Computed values

HSE06 hybrid DFT run on Ba2RuHgN in P4/mmm finished: cell volume (5 atoms) = 128.9 Å³
r2SCAN meta-GGA run on BaPdSc2O6 in C2/m finished: cell volume = 314.4 Å³, number of formula units Z = 2, volume per atom = 15.72 Å³
r2SCAN meta-GGA run on Sc2MoO5 in P6_3/mmc finished: cell volume = 184.8 Å³, number of atoms in the cell = 16
r2SCAN meta-GGA run on LiAlSBr2 in P3m1 finished: cell volume = 124.6 Å³, number of formula units Z = 1
r2SCAN meta-GGA run on CeY2PuSe4 in P2/m finished: cell volume = 202.2 Å³, number of formula units Z = 1
DFT (PBEsol) run on MgCd2O3 in Cmc2_1 finished: cell volume (Z = 4) = 334.6 Å³
MACE-MPA-0+D3(BJ) (machine-learned potential) run on TlAlSb2 in P-4m2 finished: cell volume = 130.2 Å³, number of formula units Z = 1
r2SCAN meta-GGA run on Sr2Sb2O3Se2 in C2 finished: cell volume = 399.1 Å³, number of atoms in the cell = 18
HSE06 hybrid DFT run on Ti3GeO8 in C222 finished: cell volume (24 atoms) = 266.4 Å³, volume per atom = 11.10 Å³
r2SCAN meta-GGA run on Li6MgPb2 in P-3m1 finished: cell volume = 168.7 Å³, number of atoms in the cell = 9, volume per atom = 18.74 Å³
r2SCAN meta-GGA run on Cr2TeSe2 in Immm finished: cell volume = 231.5 Å³, number of atoms in the cell = 10
DFT (PBE) run on 9R-BaGeO3 finished: cell volume (hexagonal axes, 45 atoms) = 622.5 Å³
r²SCAN+rVV10 run on RbMn2Cd2P3 in R3m finished: cell volume (hexagonal axes) = 550.3 Å³, number of formula units Z = 3, volume per atom = 22.93 Å³
DFT (PBE) run on HfZrTi2N4 in R3m finished: cell volume (hexagonal axes) = 258.7 Å³, number of atoms in the cell = 24
MACE-MPA-0 (machine-learned potential) run on MgSiO3 in R32 finished: cell volume (hexagonal axes, 30 atoms) = 267.8 Å³, volume per atom = 8.928 Å³
PET-OMat-S (machine-learned potential) run on AuAsSe in P2_1/m finished: cell volume (6 atoms) = 126.7 Å³
r²SCAN+SOC run on t-ZrO2 finished: cell volume (Z = 2) = 67.80 Å³
r2SCAN meta-GGA run on CrFeRuGa in Imm2 finished: cell volume = 106.7 Å³, number of formula units Z = 2
HSE06 hybrid DFT run on Nb3TiCN2 in Immm finished: cell volume = 164.0 Å³, number of atoms in the cell = 14, volume per atom = 11.72 Å³
r2SCAN meta-GGA run on Ni3In in Pm-3m finished: cell volume (4 atoms) = 50.60 Å³, volume per atom = 12.65 Å³
optB86b-vdW run on V4AuAlC2 in P-6m2 finished: cell volume (Z = 1) = 97.13 Å³
DFT (PBEsol) run on Hf2Ti4AuSb in Pm finished: cell volume (8 atoms) = 142.5 Å³, volume per atom = 17.81 Å³
r²SCAN+SOC run on Mg2Pt5Cu in I4/mmm finished: cell volume = 236.5 Å³, number of formula units Z = 2, volume per atom = 14.78 Å³
HSE06 hybrid DFT run on Cs2Li2SeS in C2/m finished: cell volume = 736.3 Å³, number of formula units Z = 4, volume per atom = 30.68 Å³